Simulation summary

Calculations on baddeleyite-type O₂Ti with PBEsol yield a lowest zone-center optical phonon frequency (negative if imaginary) of 136.2 1/cm, an orientation-averaged linear thermal expansion coefficient α_L(300 K) of 7.304 10⁻⁶/K, a Gruneisen gamma at 300 K of 1.369, a C_p at 300 K of 54.33 J/(mol K) and a third-law entropy at 298.15 K of 42.15 J/(mol K). As measured, O2Ti (phase not stated) has a Grüneisen parameter of 1.72 and a heat capacity of 56.7 J/(mol K) (298 K). As measured, O2Ti (rutile, P42/mnm) has a linear thermal expansion coefficient of 9 10⁻⁶/K (ceramic, 298 to 1273 K, fully dense) and a standard entropy of 50.33 J/(mol K) (298 K).
Calculations on CdPb₃S₄ in R-3m with PBEsol yield a lowest zone-center optical phonon frequency (negative if imaginary) of 41.65 1/cm, an orientation-averaged linear thermal expansion coefficient α_L(300 K) of 18.42 10⁻⁶/K, a Gruneisen gamma at 300 K of 2.187, a C_p at 300 K of 199.68 J/(mol K) and a third-law entropy at 298.15 K of 342.88 J/(mol K).
With PBEsol, we obtain for AlNaSi in P4/nmm (at p = 4 GPa) a lowest zone-center optical phonon frequency (negative if imaginary) of 120.8 1/cm, an orientation-averaged linear thermal expansion coefficient α_L(300 K) of 13.62 10⁻⁶/K, an in-plane (⊥ c) coefficient of linear thermal expansion at 300 K of 12.59 10⁻⁶/K, a c-axis coefficient of thermal expansion (CTE) at 300 K of 15.69 10⁻⁶/K, a Gruneisen gamma at 300 K of 1.246 and a C_p at 300 K of 68.04 J/(mol K).
Calculations on Co₂Si₂Zr in I4/mmm with PBEsol yield a lowest zone-center optical phonon frequency (negative if imaginary) of 174.2 1/cm, an orientation-averaged linear thermal expansion coefficient α_L(300 K) of 7.389 10⁻⁶/K, a Gruneisen gamma at 300 K of 1.633, a C_p at 300 K of 108.70 J/(mol K) and a third-law entropy at 298.15 K of 113.55 J/(mol K).
With r2SCAN, harmonic, we obtain for Hg₂LiMg in P4/mmm a first phonon band gap edge ratio from r2SCAN (upper/lower, 1 when there is no gap) of 2.1, a phonon zero-point energy computed with the r2SCAN functional of 26.5 meV per atom and a r2SCAN phonon entropy S_ph(298 K) of 171.6 J/(mol K).
Calculations on Zr3TiC4 in Pm-3m with PET-OMAD-S (machine-learned potential) yield an orientation-averaged linear thermal expansion coefficient α_L(300 K) of 8.251 10⁻⁶/K, a Gruneisen gamma at 300 K of 2.062, a C_p at 300 K of 153.44 J/(mol K) and a third-law entropy at 298.15 K of 135.20 J/(mol K).
Calculations on Al₂InP₂Sb in P3m1 with PET-OMAD-S (machine-learned potential) yield a lowest zone-center optical phonon frequency (negative if imaginary) of 58.66 1/cm, an orientation-averaged linear thermal expansion coefficient α_L(300 K) of 4.313 10⁻⁶/K, a Gruneisen gamma at 300 K of 0.546, a C_p at 300 K of 133.62 J/(mol K) and a third-law entropy at 298.15 K of 176.28 J/(mol K).
Calculations on zinc-blende GeSi in F-43m with PET-OMAD-S (machine-learned potential) yield an orientation-averaged linear thermal expansion coefficient α_L(300 K) of 3.825 10⁻⁶/K, a Gruneisen gamma at 300 K of 0.518, a C_p at 300 K of 43.30 J/(mol K) and a third-law entropy at 298.15 K of 51.90 J/(mol K).
Calculations on HfLiO₄Sc in I-4m2 with PBEsol, harmonic yield a PBEsol first phonon gap edge ratio (upper/lower, 1 if gapless) of 1, a phonon zero-point energy (ZPE) with the PBEsol functional of 66.0 meV per atom, a vibrational entropy at 298 K (PBEsol) of 129.5 J/(mol K) and a harmonic lattice specific heat at 298 K computed with the PBEsol functional of 134.4 J/(mol K).
With r2SCAN, harmonic, we obtain for Be₃Co₂Ni in P-3m1 a r2SCAN phonon entropy S_ph(298 K) of 100.8 J/(mol K), a minimum r2SCAN phonon frequency at cell-doubling zone-boundary points (negative if imaginary) of 150 1/cm, a highest Γ-point phonon frequency without LO-TO splitting (r2SCAN) of 534 1/cm, an average phonon frequency ⟨ω⟩ calculated with r2SCAN of 369 1/cm, a phonon zero-point energy computed with the r2SCAN functional of 68.7 meV per atom and a r²SCAN minimum phonon frequency (negative if imaginary, otherwise set to 0) of 0 1/cm.
Calculations on antifluorite Ir₂P with PET-OMAD-S (machine-learned potential) yield a lowest zone-center optical phonon frequency (negative if imaginary) of 182.1 1/cm, an orientation-averaged linear thermal expansion coefficient α_L(300 K) of 6.039 10⁻⁶/K, a Gruneisen gamma at 300 K of 1.976, a C_p at 300 K of 68.67 J/(mol K) and a third-law entropy at 298.15 K of 91.98 J/(mol K).
With PBEsol, harmonic, we obtain for CoGd₂NiO₆ in R-3 a PBEsol first phonon gap edge ratio (upper/lower, 1 if gapless) of 1.15, a phonon zero-point energy (ZPE) with the PBEsol functional of 57.3 meV per atom and a vibrational entropy at 298 K (PBEsol) of 233 J/(mol K).